Simulation summary

HSE06+BSE run on Ba₂ScBiO₆ (space group R3̄) finished: ground-state direct-exciton binding energy = 0.564 eV, real part of the complex refractive index at 589 nm with excitonic effects = 2.233